First-principles data

crystal, symmetry, functional, result
Li1 O3 P1, #15, r²SCAN, conventional cell volume (40 atoms) 414.8 Å³; volume per atom 10.37 Å³
Al1 Mn2 Rh3, #65, r²SCAN, conventional cell volume (12 atoms) 164.8 Å³
NbCoSn half-Heusler, -, r²SCAN, conventional cell volume (12 atoms) 208.6 Å³; volume per atom 17.38 Å³
Rb2ThF6, P-62m, r²SCAN, conventional cell volume (9 atoms) 156.1 Å³
Co1 Ni2 P1 Zr1, #64, r2SCAN+rVV10, conventional cell volume (Z = 8) 502.8 Å³
Pd1 Si5 W4, #123, GGA-PBEsol, conventional cell volume (Z = 1) 138.9 Å³; volume per atom 13.89 Å³
Ga2 La1 Zr2, #69, GGA-PBEsol, conventional cell volume 456.3 Å³; number of formula units Z 4; volume per atom 22.81 Å³
B2 Ir1 Ru2, #127, r²SCAN, conventional cell volume (10 atoms) 106.4 Å³; volume per atom 10.64 Å³